Simulation summary

DFT-HSE06 gives AgCuGa₂S₂Te₂ (C2, monoclinic) a unit-cell volume (Z = 2) of 392.2 Å³.